Task: estimate the DFT (r2SCAN) result for YCu9Si2 [I41/amd].
Answer: cell volume V (48 atoms) 628.3 Å³

Q: What does DFT (r2SCAN) give for GdNi4As2 [P42/mnm]?
A: The cell volume V (14 atoms) is 196.3 Å³ and the volume per atom is 14.02 Å³.

Task: estimate the DFT (r2SCAN) result for CsCuF5 [Cmc21].
Answer: unit cell volume (28 atoms) 490.6 Å³

Q: What does optB86b-vdW give for Rb4O [P2/c]?
A: The unit-cell volume (10 atoms) is 518.0 Å³.

Task: estimate the DFT (PBEsol) result for CaAuInGa [Cmc21].
Answer: conventional cell volume (16 atoms) 338.4 Å³ and volume per atom 21.15 Å³

Q: What does hybrid DFT (HSE06) give for BaSrMgMoO6 [F-43m]?
A: The conventional cell volume is 509.0 Å³, the number of formula units Z is 4 and the volume per atom is 12.73 Å³.

Q: What does DFT (PBEsol) give for half-Heusler ScNiSb [F-43m]?
A: The unit-cell volume (Z = 4) is 219.9 Å³ and the volume per atom is 18.32 Å³.

Task: estimate the DFT (PBEsol) result for Sc2InAlN4 [P2/m].
Answer: volume of the conventional unit cell 86.79 Å³ and number of formula units Z 1